crystal  space group  theory  remark  result
Ag₂Sc₂Sr₂TeSe₅  Cm  r²SCAN  -  conventional cell volume (24 atoms) 616.9 Å³; volume per atom 25.71 Å³
K2Mg(SO4)2·6H2O  P21/c  r²SCAN  -  conventional cell volume (Z = 2) 649.1 Å³; volume per atom 10.47 Å³
SnCuO₂  P4mm  LDA  doubtful: it relaxed to a cell whose proportions differ from the given one's by over 8%  unit cell volume (4 atoms) 54.39 Å³; volume per atom 13.60 Å³
sodium niobium oxide  Amm2  PBEsol  -  volume of the conventional unit cell (10 atoms) 123.5 Å³